DFT results

PbSn5Se6 (space group C2/m), (010) facet, 12.7-Å-thick slab; r2SCAN; surface energy: 0.19 J/m²
ordered BeSnAs0.5P1.5 (space group C2), (100) facet; r²SCAN+rVV10; surface energy: 1.14 J/m²
MnCo3 (space group P-6m2), (11-20) facet, 4.9-Å-thick slab; MEAM (force field); surface energy: 1.90 J/m²
TiNb4S8 (space group P63/mmc), (10-10) facet, outermost layer a half-occupied layer of Nb, subsurface 2 S, 2 S, TiNb2, 2 S, 2 S, 2 Nb and 2 S; r2SCAN; surface energy: 1.13 J/m²
Ba6PdCu (space group P-31c), (10-11) facet; r2SCAN; surface energy: 0.42 J/m²
PbZrO4 (space group I41/a), (112) facet; r²SCAN+rVV10; surface energy: 1.30 J/m²
Heusler TiFe2Si, (110) facet, 4.0-Å-thick slab; r²SCAN+rVV10 (remark: doubtful); surface energy: 2.73 J/m²
sinoite (disilicon dinitride oxide), (100) facet; r²SCAN+rVV10; surface energy: 2.89 J/m²
Cu2BeGeS4 (space group I-42m), (001) facet, outermost layer a half-occupied layer of Cu, subsurface 2 S; r2SCAN; surface energy: 0.65 J/m²
Zr2Ta3Ge4 (space group P21/c), (010) surface, 3.5 Å film; PET-OMAD-S (machine-learned potential); surface energy: 2.27 J/m²
Sb12SiO20 (space group I23), (110) facet; r2SCAN; surface energy: 0.45 J/m²
iron palladium (space group P21/m), (11-2) facet; r2SCAN; surface energy: 1.76 J/m²
LiTiCoGe (space group F-43m), (111) surface, no spin; r2SCAN (remark: may be polar); surface energy: 1.77 J/m²
V2Ti2O7 (space group C2/m), (010) facet, 4.3-Å-thick slab; PBEsol; surface energy: 1.15 J/m²
Sc2Ti2O7 (space group C2/m), (13-1) facet; r2SCAN; surface energy: 1.16 J/m²
Hg2Se (space group Cmcm), (100) facet; r²SCAN+D4; surface energy: 0.22 J/m²
KCrS2 (space group P-3m1), (11-20) surface, 7.2 Å film; TPSS (remark: doubtful: it includes the strain energy of another functional's geometry); surface energy: 0.55 J/m²
Ca2Hf9P12 (space group C2/m), (13-3) facet; r2SCAN; surface energy: 0.81 J/m²
KNaZnO2 (space group C2/c), (001) facet, 8.9-Å-thick slab; PBEsol+U (remark: doubtful: it includes the strain energy of another functional's geometry); surface energy: 0.51 J/m²
Mg2Si2As3P (space group C2), (210) surface; r2SCAN; surface energy: 0.79 J/m²
Y2Cu2O5 (space group Pnma), (001) facet, outermost layer CuO2, subsurface Y2CuO3; r2SCAN; surface energy: 0.97 J/m²
FePd12Pt3 (space group Im-3m), (211) facet; r2SCAN; surface energy: 1.79 J/m²
MgGa2Te4 (space group I-42m), (101) facet, 16.1-Å-thick slab; HSE06; surface energy: 0.29 J/m²
Fe3Sn4 (space group C2/m), (112) facet; r2SCAN; surface energy: 1.00 J/m²